DFT results

Crystal & Theory & Remark & Specific heat capacity in the harmonic approximation at 500 K [J/(g K)] & Specific heat capacity in the harmonic approximation at 600 K [J/(g K)] \\
\hline
a-Se60Si40 & r2SCAN+rVV10 & a learned potential made the glass & 0.405 & 0.411 \\